First-principles data

GaAlF6 (R-3) was studied in r2SCAN+rVV10, where its volume of the conventional unit cell (hexagonal axes) equals 257.3 Å³ and its number of formula units Z equals 3.